Calculated properties

Formula, Symmetry, Functional, Result
K-Ba-Sn compound K2BaSn4, "I4_1md, #109", PBE, mass per unit volume 3.84 g/cm3; E_compound − E_competing phases 118 meV atom⁻¹; E_coh 2.64 eV per atom; density of states at the Fermi energy 0.13 per eV per atom
RbNaSeO3, P63mc, r²SCAN+rVV10, mass per unit volume 3.95 g/cm3; E_compound − E_competing phases 27 meV atom⁻¹; E_coh 3.80 eV per atom
La2SiO4I2, "P2_1/c, #14", HSE06, calculated band gap Eg 4.57 eV
NaInF2, R-3m, SevenNet-l3i5 (machine-learned potential), frequency of the lowest Γ-point optical mode (negative values denote imaginary frequencies) -46.20 cm⁻¹
manganese gallium nitride (Mn3GaN), "R-3m, #166", PBE, mass per unit volume 7.51 g/cm3; E_compound − E_competing phases -75 meV atom⁻¹; E_coh 4.21 eV per atom; density of states at the Fermi energy 0.65 per eV per atom
In2SeS, "R3m, #160", r²SCAN+rVV10, mass per unit volume 5.07 g/cm3; E_compound − E_competing phases 13 meV atom⁻¹; E_coh 3.44 eV per atom
Rb2LaClF4, P4/mmm, r2SCAN, V/N 21.5 Å3/atom
cadmium zinc sulfide (CdZnS2), "P-4m2, #115", PBEsol, Debye temperature ΘD from the average sound velocity 273.8 K